Ca3Pd2P3 (space group Cmcm) by r2SCAN meta-GGA => 3d-projected local density of states at the Fermi level per eV per calcium atom 0.17, 4d-projected local density of states at the Fermi level per eV per palladium atom 0.28, 3p-projected local density of states at the Fermi level per eV per phosphorus atom 0.40
La2Cu3Ga2 (space group C2/m) by r2SCAN meta-GGA => 5d-projected local density of states at the Fermi level per eV per lanthanum atom 1.20, 4f-projected local density of states at the Fermi level per eV per lanthanum atom 0.10, 3d-projected local density of states at the Fermi level per eV per copper atom 0.13, 4s-projected local density of states at the Fermi level per eV per gallium atom 0.044, 4p-projected local density of states at the Fermi level per eV per gallium atom 0.73
Mg6RhAg5 (space group Immm) by r2SCAN meta-GGA => 4d-projected local density of states at the Fermi level per eV per rhodium atom 0.54, 4d-projected local density of states at the Fermi level per eV per silver atom 0.029
HfPd7 (space group I4/mmm) by r2SCAN meta-GGA => 5d-projected local density of states at the Fermi level per eV per hafnium atom 0.21, 4d-projected local density of states at the Fermi level per eV per palladium atom 0.71
Nd2Co2SiC (space group Immm) by r2SCAN meta-GGA => 5d-projected local density of states at the Fermi level per eV per neodymium atom 0.36, 3d-projected local density of states at the Fermi level per eV per cobalt atom 0.41, 3p-projected local density of states at the Fermi level per eV per silicon atom 0.21, 2p-projected local density of states at the Fermi level per eV per carbon atom 0.18
CaPd2PtB (space group P4/mmm) by r2SCAN meta-GGA => 3d-projected local density of states at the Fermi level per eV per calcium atom 0.14, 4d-projected local density of states at the Fermi level per eV per palladium atom 0.44, 5d-projected local density of states at the Fermi level per eV per platinum atom 0.35, 2p-projected local density of states at the Fermi level per eV per boron atom 0.71
TlIn2PaSe4 (space group P2/m) by r²SCAN+rVV10 => 4p-projected local density of states at the Fermi level per eV per selenium atom 0.14
BiScS2 (space group P3m1) by r²SCAN+rVV10 => 6s-projected local density of states at the Fermi level per eV per bismuth atom 0.014, 6p-projected local density of states at the Fermi level per eV per bismuth atom 0.46, 3d-projected local density of states at the Fermi level per eV per scandium atom 0.039, 3p-projected local density of states at the Fermi level per eV per sulfur atom 0.017
TaMn3Rh4 (space group P4/mmm) by r2SCAN meta-GGA => 5d-projected local density of states at the Fermi level per eV per tantalum atom 0.30, 3d-projected local density of states at the Fermi level per eV per manganese atom 0.10, 4d-projected local density of states at the Fermi level per eV per rhodium atom 0.13
LaYAs2 (space group P4/mmm) by r²SCAN+rVV10 => 5d-projected local density of states at the Fermi level per eV per lanthanum atom 0.050, 4f-projected local density of states at the Fermi level per eV per lanthanum atom 0.015, 4d-projected local density of states at the Fermi level per eV per yttrium atom 0.047, 4s-projected local density of states at the Fermi level per eV per arsenic atom 0.00, 4p-projected local density of states at the Fermi level per eV per arsenic atom 0.052
Cs2LiNiI6 (space group P-3m1) by r²SCAN+U+rVV10 => 3d-projected local density of states at the Fermi level per eV per nickel atom 0.096, 5p-projected local density of states at the Fermi level per eV per iodine atom 0.57
Na5V3F12 (space group P-62m) by r²SCAN+U => 3d-projected local density of states at the Fermi level per eV per vanadium atom 1.75, 2p-projected local density of states at the Fermi level per eV per fluorine atom 0.049